First-principles data

r2SCAN gives TlThF5 (space group P21/c) an energy above the hull (EAH) of 0.0 meV/atom, an atomisation energy per atom of 5.54 eV per atom, a mass density of 7.65 g cm⁻³ and a SOC-corrected formation energy of -3.736 eV per atom.

r²SCAN+rVV10 gives Ag1 La1 Sn1 Te3 (space group P2_1/m) an energy above the hull (EAH) of 41 meV/atom, an atomisation energy per atom of 3.94 eV per atom, a mass density of 6.58 g cm⁻³ and a SOC-corrected formation energy of -0.865 eV per atom.

r²SCAN+rVV10 predicts that Ba2 O1 Sb2 Sr2 (space group I4/mmm) has an energy above the hull (EAH) of 0.0 meV/atom, an atomisation energy per atom of 4.28 eV per atom, a mass density of 5.15 g cm⁻³ and a SOC-corrected formation energy of -1.884 eV per atom.

r²SCAN+rVV10 predicts that RbKCd2P2 (space group P-3m1) has an energy above the hull (EAH) of 13 meV/atom, an atomisation energy per atom of 2.38 eV per atom and a mass density of 4.03 g cm⁻³.

r²SCAN+U predicts that BaCuHg2F8 (space group P-1) has an energy above the hull (EAH) of 64 meV/atom, a mass density of 6.83 g cm⁻³ and a SOC-corrected formation energy of -2.275 eV per atom.

r²SCAN+U predicts that Ge1 K1 O5 U1 (space group C2/c) has an energy above the hull (EAH) of 5 meV/atom and a mass density of 5.61 g cm⁻³.

r2SCAN gives O6 Rh1 Sr2 Zn1 (space group Fm-3m) an energy above the hull (EAH) of 0.0 meV/atom, an atomisation energy per atom of 4.65 eV per atom and a mass density of 5.96 g cm⁻³.

r2SCAN gives RbTl(SeO4)2 (space group R-3) an energy above the hull (EAH) of 0.0 meV/atom, an atomisation energy per atom of 3.52 eV per atom, a mass density of 4.89 g cm⁻³ and a SOC-corrected formation energy of -0.961 eV per atom.

r2SCAN gives Ca2 Cs3 O6 Pa1 (space group C2/m) an energy above the hull (EAH) of 0.0 meV/atom, an atomisation energy per atom of 5.25 eV per atom, a mass density of 5.87 g cm⁻³ and a SOC-corrected formation energy of -2.789 eV per atom.

r2SCAN predicts that Li2CdZnP2 (space group R3m) has an energy above the hull (EAH) of 17 meV/atom, an atomisation energy per atom of 2.68 eV per atom and a mass density of 4.09 g cm⁻³.

r²SCAN+rVV10 predicts that Sc(NH3)Cl3 (space group P-1) has an energy above the hull (EAH) of 0.0 meV/atom, an atomisation energy per atom of 4.01 eV per atom and a mass density of 2.11 g cm⁻³.

As measured, SmCoO3 (Pnma) has a density of 8.04 g/cm³ (perovskite, from unit-cell volume). r²SCAN+U predicts that samarium cobaltite perovskite has an energy above the hull (EAH) of 0.0 meV/atom and a mass density of 8.08 g cm⁻³.

r²SCAN+rVV10 gives Se6 Sr2 Tl2 U1 (space group C2/m) an energy above the hull (EAH) of 79 meV/atom, an atomisation energy per atom of 4.17 eV per atom, a mass density of 6.02 g cm⁻³ and a SOC-corrected formation energy of -1.365 eV per atom.

r2SCAN predicts that Ag3 Bi1 S6 Y2 (space group C2/m) has an energy above the hull (EAH) of 29 meV/atom, an atomisation energy per atom of 4.19 eV per atom, a mass density of 5.75 g cm⁻³ and a SOC-corrected formation energy of -1.093 eV per atom.

r2SCAN predicts that cesium fluorochromate (space group Cc) has an energy above the hull (EAH) of 0.0 meV/atom, an atomisation energy per atom of 4.47 eV per atom and a mass density of 3.57 g cm⁻³.

r²SCAN+rVV10 predicts that IrSeI (space group C2/m) has an energy above the hull (EAH) of 65 meV/atom, an atomisation energy per atom of 4.15 eV per atom, a mass density of 8.72 g cm⁻³ and a SOC-corrected formation energy of -0.208 eV per atom.